DFT results

Q: What does r²SCAN give for the (01-12) surface of Ba2SrTeO6 in R-3?
A: The γ_surf is 1.03 J/m2.

Q: What does r²SCAN give for BaPd2Ag in R-3m?
A: The mean imaginary dielectric constant ε₂ due to interband transitions at wavelengths of 800 to 2500 nm is 4.9.